First-principles data

Task: estimate the HSE06 result for Hg4PbSe5 (Imm2).
Answer: unit-cell volume 627.4 Å³ and number of atoms in the cell 20

Task: estimate the PBEsol result for B3As2Bi (P3m1).
Answer: unit cell volume 94.38 Å³ and number of atoms in the cell 6